Computed values

Calculations on substitutional Mo on the Co site at the CoSi$_{2}$(110)/Si(110) interface (1.59×10¹⁴ per cm²) with DFT-HSE06 (remark: another sort of site lies lower; the contact is strongly strained; an idealized interface; the same calculation in r2SCAN failed its lab check) yield an interfacial segregation energy relative to bulk CoSi$_{2}$ of -0.08 eV.

Calculations on Zn_Ga at the interface of Al(001) with As-terminated GaAs(001) (1.56×10¹⁴ per cm²) with DFT-r2SCAN (remark: the reference site may not be converged; an idealized interface; this method failed its lab check on Si and Ge) yield an interfacial segregation energy relative to bulk GaAs of -0.43 eV.

With DFT-HSE06, we obtain for substitutional Co on the Ti site at the C54-TiSi$_{2}$(111)/Si(001) interface (1.12×10¹⁴ per cm²) (remark: an idealized interface; the same calculation in r2SCAN failed its lab check) an interface segregation energy relative to bulk C54-TiSi$_{2}$ of -1.60 eV and a ΔΦ$_{Bn}$ (doped − undoped) of 0.16 eV.

Calculations on the Si$_{0.5}$Ge$_{0.5}$/Si(111) heterojunction with Pb on an interfacial Ge or Si site (1.95×10¹⁴ per cm²) with DFT-r2SCAN (remark: the alloy is an ordered stand-in) yield a segregation energy from bulk Si of -0.05 eV, an interfacial segregation energy relative to bulk Si$_{0.5}$Ge$_{0.5}$ of -0.07 eV, a dopant energy difference (Si$_{0.5}$Ge$_{0.5}$ interior minus Si interior) of 0.02 eV and a change in the band offsets of Si$_{0.5}$Ge$_{0.5}$ relative to Si of -0.01 eV.

With DFT-r2SCAN, we obtain for B substituting for Si at the PtSi(110)/Si(111) interface (0.65×10¹⁴ per cm²) (remark: an idealized interface; this method failed its lab check) a segregation energy from bulk Si of -0.76 eV, an interfacial segregation energy relative to bulk PtSi of -1.15 eV and a ΔΦ$_{Bn}$ (doped − undoped) of 0.21 eV.

Calculations on Ge in place of Si at the interface of C49-TiSi2(131) on Si(111) (0.65×10¹⁴ per cm²) with DFT-r2SCAN (remark: an idealized interface; this method failed its lab check) yield a segregation energy from bulk Si of -0.07 eV, an E$_{seg}$ (bulk C49-TiSi$_{2}$ → interface) of -0.37 eV and a ΔΦ$_{Bn}$ (doped − undoped) of 0.00 eV.

With DFT-r2SCAN, we obtain for the Si$_{0.5}$Ge$_{0.5}$/Si(111) heterojunction with Ga on an interfacial Ge or Si site (1.95×10¹⁴ per cm²) (remark: the alloy is an ordered stand-in) a segregation energy from bulk Si of -0.26 eV, an interfacial segregation energy relative to bulk Si$_{0.5}$Ge$_{0.5}$ of 0.05 eV and a dopant energy difference (Si$_{0.5}$Ge$_{0.5}$ interior minus Si interior) of -0.30 eV.

With DFT-r2SCAN, we obtain for Sc substituting for Ga or In at the In$_{0.25}$Ga$_{0.75}$As/GaAs(001) interface (1.56×10¹⁴ per cm²) an interfacial segregation energy relative to bulk GaAs of -0.28 eV, an interfacial segregation energy relative to bulk In$_{0.25}$Ga$_{0.75}$As of 0.05 eV, a partitioning energy (bulk In$_{0.25}$Ga$_{0.75}$As minus bulk GaAs) of -0.33 eV and a change in the band discontinuities ΔE$_{v}$ and ΔE$_{c}$ (In$_{0.25}$Ga$_{0.75}$As minus GaAs) of 0.01 eV.

With DFT-r2SCAN, we obtain for Hf in place of Ti at the interface of TiSi(101) on Si(001) (0.84×10¹⁴ per cm²) (remark: an idealized interface; this method failed its lab check) an interfacial segregation energy relative to bulk TiSi of -0.02 eV and a ΔΦ$_{Bn}$ (doped − undoped) of 0.00 eV.

With DFT-r2SCAN, we obtain for Se substituting for As at the Pt(001)/GaAs(001) interface (0.78×10¹⁴ per cm²) (remark: the reference site may not be converged; an idealized interface; this method failed its lab check on Si and Ge) an interfacial segregation energy relative to bulk GaAs of -0.95 eV.

With DFT-HSE06, we obtain for substitutional B on the Si site at the C49-TiSi$_{2}$(010)/Si(001) interface (1.69×10¹⁴ per cm²) (remark: another sort of site lies lower; the contact is strongly strained; the reference site may not be converged; an idealized interface; the same calculation in r2SCAN failed its lab check) a segregation energy from bulk Si of -0.66 eV, an E$_{seg}$ (bulk C49-TiSi$_{2}$ → interface) of 0.52 eV and a redistribution energy of the dopant from bulk Si into bulk C49-TiSi$_{2}$ of -1.18 eV.

With DFT-HSE06, we obtain for O as an interstitial at the interface of C54-TiSi2(311) on Si(111) (1.3×10¹⁴ per cm²) (remark: the contact is strongly strained; an idealized interface; the same calculation in r2SCAN failed its lab check) a segregation energy from bulk Si of -0.66 eV, an interface segregation energy relative to bulk C54-TiSi$_{2}$ of -1.93 eV and a partition energy between C54-TiSi$_{2}$ and Si (E in C54-TiSi$_{2}$ minus E in Si) of 1.27 eV.